With WC, we obtain for Zr$_{6}$ZnBi$_{2}$ (P$\bar{6}$2m, no. 189) a unit cell volume of 198.5 Å³ and a number of atoms in the cell of 9.
Calculations on Pb$_{2}$In$_{2}$Se$_{5}$ (P$\bar{3}$m1, no. 164) with DFT (LDA) yield a unit cell volume (Z = 1) of 228.7 Å³ and a volume per atom of 25.41 Å³.
Calculations on Cu$_{2}$MnSiSe$_{4}$ (Pmn2$_{1}$, no. 31) with DFT-r2SCAN yield a unit cell volume of 347.0 Å³, a number of formula units Z of 2 and a volume per atom of 21.69 Å³.
With DFT-PBEsol, we obtain for NaZn$_{2}$AlSe$_{4}$ (I$\bar{4}$2m, no. 121) a unit cell volume (16 atoms) of 388.6 Å³.
With DFT-r2SCAN, we obtain for Na$_{6}$RhF$_{12}$ (P$\bar{1}$, no. 2) a unit cell volume (Z = 1) of 262.2 Å³ and a volume per atom of 13.80 Å³.
With r2SCAN+SOC, we obtain for Rh$_{3}$Ni$_{3}$Ru$_{2}$Al$_{8}$ (P4/mmm, no. 123) a unit cell volume of 203.3 Å³, a number of atoms in the cell of 16 and a volume per atom of 12.71 Å³.
With DFT (LDA), we obtain for La$_{2}$Au$_{6}$Tl (P$\bar{3}$m1, no. 164) a unit cell volume of 195.8 Å³, a number of formula units Z of 1 and a volume per atom of 21.76 Å³.
Calculations on WSnS$_{4}$ (Cmmm, no. 65) with MACE-MPA-0 (machine-learned potential) (remark: doubtful: it relaxed to a cell whose proportions differ from the given one's by over 8%) yield a unit cell volume (12 atoms) of 263.4 Å³.
With DFT-PBE, we obtain for Ga$_{2}$AuBi$_{3}$ (P6/mmm, no. 191) a unit cell volume of 159.7 Å³ and a number of atoms in the cell of 6.
With r2SCAN+rVV10, we obtain for Rb2PtTe2 (Immm) a unit cell volume (Z = 2) of 343.3 Å³ and a volume per atom of 34.33 Å³.
Calculations on HfZrSi$_{2}$O$_{8}$ (C222, no. 21) with SevenNet-0+D3(BJ) (machine-learned potential) yield a unit cell volume of 279.1 Å³ and a number of formula units Z of 2.
Calculations on FeSi-type ruthenium monosilicide with SOGGA11 yield a unit cell volume of 107.9 Å³, a number of atoms in the cell of 8 and a volume per atom of 13.49 Å³.